Simulation summary

At the HSE06 level, barium cobalt osmium oxide (Ba4CoOs2O12) (R-3m) shows a theoretical least direct gap of 0.74 eV.

According to r2SCAN, Sr3GeN3 (R-3) has a theoretical least direct gap of 0.76 eV.

At the r2SCAN+rVV10 level, sodium lead indium bromide (Na2PbInBr5) (Cmc21) shows a theoretical least direct gap of 2.63 eV and a theoretical band gap with spin-orbit coupling of 2.55 eV.

According to HSE06, iridium sulfide (IrS2) (P-1) has a theoretical least direct gap of 1.05 eV, a theoretical band gap with spin-orbit coupling of 0.61 eV and a theoretical least direct gap with spin-orbit coupling of 1.07 eV. In experiments on IrS2 (Pnma), the optical gap is 0.9 eV (300 K, direct).

According to HSE06, lanthanum copper tin selenide (LaCuSnSe3) (P21/m) has a theoretical least direct gap of 1.77 eV, a theoretical band gap with spin-orbit coupling of 1.47 eV and a theoretical least direct gap with spin-orbit coupling of 1.75 eV.

At the HSE06 level, C10H10N2O6 (P21/c) shows a theoretical least direct gap of 2.58 eV and a theoretical band gap with spin-orbit coupling of 2.57 eV.

According to HSE06, magnesium indium oxide (MgIn2O4) (Imma) has a theoretical least direct gap of 3.01 eV.

According to r2SCAN, LaAg5F8 (I-4m2) has a theoretical least direct gap of 1.49 eV.

At the HSE06 level, potassium lanthanum gallium oxide (KLa2GaO5) (I4/mcm) shows a theoretical least direct gap of 5.19 eV and a theoretical band gap with spin-orbit coupling of 5.19 eV.

At the r2SCAN+rVV10 level, the Ba-Al-Bi compound Ba3Al2Bi4 (C2/c) shows a theoretical least direct gap of 0.68 eV and a theoretical band gap with spin-orbit coupling of 0.27 eV.

At the HSE06+D3 level, Pd3P4S2 (P21/c) shows a theoretical least direct gap of 1.69 eV, a density of 5.57 g/cm³ and an energy above competing phases of 11 meV/atom.

At the HSE06 level, cesium rubidium ruthenium oxide (Cs3RbRu2O8) (P-3m1) shows a theoretical least direct gap of 2.67 eV.

According to an optimally tuned hybrid, RbTbSe2 (R-3m) (on the r2SCAN+rVV10 structure) (remark: 4f levels left out) has a theoretical least direct gap of 4.27 eV.

At the HSE06 level, strontium palladium selenide (Sr4PdSe3) (Pm-3m) shows a theoretical least direct gap of 2.33 eV.

At the HSE06 level, barium molybdenum oxide (Ba3MoO6) (P21/c) shows a theoretical least direct gap of 3.65 eV and a theoretical band gap with spin-orbit coupling of 3.52 eV.

According to r2SCAN, Na2TcCl2F4 (C2/m) has a theoretical least direct gap of 2.69 eV.